Calculated properties

Ca2V2O7 in #2, (001)-plane biaxial strain: +2% / r2SCAN / frequency of the lowest Γ-point optical mode (negative values denote imaginary frequencies) 61.69 cm-1 / average ε_∞ 3.728 / mean long-wavelength refractive index 1.931